First-principles data

[PBE] Ba2CaAu2 (Immm, no. 71): unit cell volume (Z = 2) = 354.6 Å³
[PBEsol] Ti5Ru6Sb (Immm, no. 71): unit cell volume (Z = 2) = 346.5 Å³